DFT results

According to r2SCAN, NiIr3Ga3 in Cmmm, No. 65 has a saturation magnetisation μ_0M_s of 0.092 T and a spin polarisation at the Fermi level of -35 %. At the r2SCAN level, PbNb5Se8 in C2/m, No. 12 shows a saturation magnetisation μ_0M_s of 0.011 T and a spin polarisation at the Fermi level of 10 %. According to r2SCAN+rVV10, MnSbSe4 in P2/m, No. 10 has a saturation magnetisation μ_0M_s of 0.22 T and a spin polarisation at the Fermi level of 0.0 %. According to r2SCAN, ZrV6P4 in P-6m2, No. 187 has a saturation magnetisation μ_0M_s of 0.18 T and a spin polarisation at the Fermi level of -27 %.